Computed values

SrTbAl4 (R-3m) by BEEF-vdW (remark: 4f moments left out) -> net moment per formula unit 0.00 μB
Rb<sub>2</sub>GeBr<sub>6</sub> (Fm-3m) by rev-vdW-DF2 -> net magnetic moment 0.00 μB per formula unit
PdCo<sub>3</sub>C (Pm-3m) by HSE06 hybrid DFT (remark: another spin order may be lower) -> magnetic moment 6.32 μB/formula unit
AlFeSe<sub>3</sub> (Cmc2<sub>1</sub>) by HSE06 hybrid DFT (remark: another spin order may be lower) -> net magnetic moment per f.u. 1.0 μB
Gd2NHCl2 (Pccm) by DFT (PBE) -> total magnetic moment 0.00 μB/formula unit
PdNi8 (I4/mmm) by vdW-DF2 -> net magnetic moment per f.u. 5.37 μB
RuHf<sub>8</sub>Te<sub>6</sub> (Pmmn) by r2SCAN meta-GGA -> magnetic moment 0.00 μB/formula unit
MnMoFe<sub>2</sub> (Immm) by GAM (remark: doubtful; another spin order may be lower) -> total spin moment 5.99 μB per formula unit